Simulation summary

[r²SCAN + SOC] orthorhombic Na2ZnSe2 (Ibam): SO split-off energy = 0.36 eV, energy separation of the spin-split valence bands = 0.00 meV, linear-in-k valence-band spin-splitting parameter = 0.00 eV Å, energy separation of the spin-split conduction bands = 0.00 meV, coefficient α of the linear-in-k spin splitting in the conduction band = 0.00 eV Å
[r²SCAN + SOC] tetragonal MgZnSnSe4 (I-4): SO split-off energy = 0.36 eV, energy separation of the spin-split valence bands = 0.00 meV, energy separation of the spin-split conduction bands = 0.00 meV, coefficient α of the linear-in-k spin splitting in the conduction band = 0.07 eV Å
[r²SCAN + SOC] cubic SrZrO3 (Pm-3m): SO split-off energy = 0.018 eV, energy separation of the spin-split valence bands = 0.00 meV, linear-in-k valence-band spin-splitting parameter = 0.00 eV Å, conduction-band spin-orbit splitting ΔSO = 0.075 eV, energy separation of the spin-split conduction bands = 0.00 meV